Simulation summary

formula, symmetry, theory, remark, energy of the lowest plasmon for the best-conducting or the mean polarisation [eV]
trigonal Al₂TaTi₃C₂, P3m1, "r2SCAN, for the best-conducting or the mean polarisation", above a zero of ε1 at 0.80 eV that is too damped to count, 17.34
rhombohedral ZrScN₂, R3̄m, "r2SCAN+rVV10, for the best-conducting or the mean polarisation", -, 2.39
monoclinic Nb₂Se, C2/m, "r2SCAN+rVV10, for the best-conducting or the mean polarisation", above a zero of ε1 at 0.88 eV that is too damped to count, 21.44
YZr2Sn, Cmcm, "r2SCAN, for the best-conducting or the mean polarisation", above a zero of ε1 at 0.44 eV that is too damped to count, 14.97
tetragonal BiPt₂Sc₅, I4/mcm, "r2SCAN, for the best-conducting or the mean polarisation", above a zero of ε1 at 0.79 eV that is too damped to count, 13.19
TaPd5, Cmmm, "r2SCAN, for the best-conducting or the mean polarisation", above a zero of ε1 at 0.66 eV that is too damped to count, 9.09
tetragonal Zn₂Lu₃Ca₂N₅, I4/mmm, "r2SCAN, for the best-conducting or the mean polarisation", above a zero of ε1 at 1.49 eV that is too damped to count, 13.83
monoclinic Ga₂Zr₄S, C2/m, "r2SCAN, for the best-conducting or the mean polarisation", above a zero of ε1 at 0.84 eV that is too damped to count, 16.91
FeRh4Si2, R-3m, "r2SCAN, for the best-conducting or the mean polarisation", above a zero of ε1 at 0.58 eV that is too damped to count, 20.61